[HSE06+D3] Re2Nb2S7Te in #6, +0.5% uniaxial strain along [010]: distance from rhenium to the furthest atom in its first coordination sphere = 2.661 angstrom, avg. transverse strain ε_T = -0.070 %